formula; space group; method; unit cell volume [Å³]; number of atoms in the cell
Ga₅AlSbP₅; Cm, no. 8; PET-MAD-S 1.6 (machine-learned potential); 518.1; 24